Calculated properties

1. ZnTiN2 (space group P2_1): r2SCAN+rVV10 unit cell volume (Z = 8) 381.4 Å³
2. ZrSn3S8 (space group C2/m): PBE+D3(BJ) unit cell volume (24 atoms) 538.4 Å³
3. Y4H11F (space group Cm): r2SCAN+D3(BJ) conventional cell volume 309.6 Å³, number of atoms in the cell 32
4. Pd7Pb (space group Fm-3m): r2SCAN+SOC cell volume 507.0 Å³, number of formula units Z 4, volume per atom 15.84 Å³
5. Sc3O (space group R-3m): r²SCAN volume of the conventional unit cell (hexagonal axes) 909.1 Å³, number of formula units Z 12
6. Li2Au3Sn (space group C2/m): SevenNet-0 (machine-learned potential) unit cell volume 213.5 Å³, number of formula units Z 2
7. AgTeSe2 (space group I4/mmm): MACE-MPA-0 (machine-learned potential) volume of the conventional unit cell (8 atoms) 191.9 Å³
8. NaLi4NBr2 (space group R-3m): MACE-MPA-0 (machine-learned potential) unit cell volume (hexagonal axes) 400.0 Å³, number of formula units Z 3